Simulation summary

Cd31 Co1 O16 Te16 (space group C2, No. 5) by HSE06 => calculated band gap 0.44 eV
Au4 Mg4 Sr3 (space group Immm, No. 71) by r2SCAN => interband ε2 (3 eV) 5.8, interband ε2 (5 eV) 4.0
Al3 Ir1 Y2 (space group P6_3/mmc, No. 194) by r2SCAN => log moment slope with log volume 1.10, hydrostatic bulk modulus 111 GPa
Br1 Cu1 S3 (space group Pmna, No. 53) by r2SCAN => nearest neighbours (S–S) 2.08 Å, nearest neighbours (Cu–S) 2.25 Å, nearest neighbours (Cu–Br) 2.49 Å
Cu1 Hf1 Lu1 S4 (2 1 0) (space group P4_122, No. 91) by r2SCAN => surface energy 0.79 J/m2
GaAs/In0.0625Ga0.9375As0.875P0.125 on GaAs(001) by HSE06 with spin–orbit coupling => electron barrier from the first layer into the second -0.0138 eV, hole barrier from the first layer into the second 0.0364 eV, calculated first layer's gap 1.30 eV, calculated second layer's gap 1.33 eV
Ir2 Mo1 (space group Pnma, No. 62) by r2SCAN => energy of formation -0.36 eV/atom
ordered VFeCoGa0.5Al0.5 (space group P-4m2, No. 115) by r2SCAN => mean Bader charge (V) 0.97 e, mean Bader charge (Fe) -0.86 e, mean Bader charge (Co) -0.98 e, mean Bader charge (Ga) -0.04 e, mean Bader charge (Al) 1.80 e